{"formula": "C24H32Br2N4O6", "sg": "P-1", "xc": "r2SCAN+rVV10", "slope of Eg versus pressure [meV/GPa]": -85.5, "calculated derivative of the band gap with respect to ln V [eV]": 1.00, "calculated dE_g^dir/d ln V [eV]": 1.00, "K [GPa]": 11.7}
{"formula": "La₂YNi₂", "sg": "Cmmm", "xc": "r2SCAN meta-GGA", "near-Fermi-level density of states (DOS, window half-width ≈ 0.2 eV) [states/eV per atom]": 0.737, "directionally averaged bare plasma frequency [eV]": 3.100, "direction-averaged ρλ [10⁻¹⁶ Ω m²]": 20.78}